Computed values

Ti2Te (I4/mmm, tetragonal)
functional: PBEsol+DMFT
Sommerfeld coefficient γ: 6.510 mJ/(mol K²)

NbW3Se7Te (P3m1, trigonal)
functional: PBEsol+DMFT
Sommerfeld coefficient γ: 8.21 mJ/(mol K²)

PrRhNiSnSb (P4/nmm)
functional: PBEsol+DMFT
Sommerfeld coefficient γ: 7.240 mJ/(mol K²)

VSTe (I212121)
functional: PBEsol+DMFT
Sommerfeld coefficient γ: 31.08 mJ/(mol K²)

CoPt2Ni (Pmm2, orthorhombic)
functional: PBEsol+DMFT
Sommerfeld coefficient γ: 66.60 mJ/(mol K²)

HfNi7As2 (I4/mmm, tetragonal), (100) surface plane, 3.7-Å-thick slab
functional: PBEsol+DMFT
Sommerfeld coefficient γ: 8.55 mJ/(mol K²)

HfV3N2 (Amm2)
functional: PBEsol+DMFT
Sommerfeld coefficient γ: 18.330 mJ/(mol K²)

Rh2Pt5 (C2/m)
functional: PBEsol+DMFT
Sommerfeld coefficient γ: 39.816 mJ/(mol K²)

V2IrNi2Si4 (P3m1, trigonal), ε_[0001] = +2%, uniaxial
functional: PBEsol+DMFT
Sommerfeld coefficient γ: 36.792 mJ/(mol K²)

Hf4Ti4BiAsSb2 (Amm2, orthorhombic)
functional: PBEsol+DMFT
Sommerfeld coefficient γ: 19.37 mJ/(mol K²)

RhCu2Ga (P4/mmm, tetragonal)
functional: PBEsol+DMFT
Sommerfeld coefficient γ: 2.104 mJ/(mol K²)

ZrVNi2Ge4 (P4mm, tetragonal), at the lattice parameters of ZrTiNi2Ge4
functional: PBEsol+DMFT
Sommerfeld coefficient γ: 27.744 mJ/(mol K²)

TiPt3Cu2 (P2/m, monoclinic)
functional: PBEsol+DMFT
Sommerfeld coefficient γ: 6.180 mJ/(mol K²)

CoRu2Al2 (Imm2, orthorhombic)
functional: PBEsol+DMFT
Sommerfeld coefficient γ: 10.545 mJ/(mol K²)

TaFeGe (Pnma, orthorhombic), (010) surface plane, 5.7-Å-thick slab
functional: PBEsol+DMFT
Sommerfeld coefficient γ: 7.161 mJ/(mol K²)

AgTaWMo (Cmm2, orthorhombic)
functional: PBEsol+DMFT
Sommerfeld coefficient γ: 7.808 mJ/(mol K²)